GGA-PBEsol run on YAu₂Si₂ (space group I4/mmm, #139) finished: mean E_vac for a set of vacancies = 0.75 eV
r²SCAN run on Nb₂CoAl₃ (space group P4/mmm, #123) finished: mean E_vac for a set of vacancies = 1.52 eV
r²SCAN run on Heusler Co₂TiSi finished: mean E_vac for a set of vacancies = 1.39 eV
r²SCAN run on Sc₂Hf₂ZrSi₃ (space group Cmcm, #63) finished: mean E_vac for a set of vacancies = 2.55 eV
r²SCAN run on La₂Al₇ (space group P-3m1, #164) finished: mean E_vac for a set of vacancies = 1.24 eV